compound & symmetry & system & theory & no. of unpaired e⁻ (charge +1) & no. of unpaired e⁻ (charge 0) & no. of unpaired e⁻ (charge -1) \\
\hline
orthorhombic Ag2SO4 & Fddd & N on O's site & r2SCAN with HSE06 band edges & 2 & 1 & 0.00 \\